Crystal & Symmetry & Theory & Pd-site bond length averaged over the 12 nearest neighbours [angstrom] \\
\hline
PdFe8Pt3 & P2/m, #10 & PBEsol & 2.635 \\